Heusler MnCo2Sb (Fm-3m) by optB86b-vdW → lowest ω_opt(Γ) (< 0 if imaginary) 193.6 1/cm
KIn4 (I4/mmm) by r²SCAN+SOC → mean atomic volume 30 Å^3/atom
HfSi(001) [Pnma] deposited on Sn(100) [I4_1/amd] by r²SCAN+rVV10 → W_sep 1.78 J m-2, minimum distance across the interface d_min 2.78 Å, contact potential difference Φ(film) − Φ(substrate) -0.36 eV
orthorhombic Mn3Pd5 (Cmmm), neutral Mn vacancy, Mn-rich by r2SCAN → defect formation energy 2.4 eV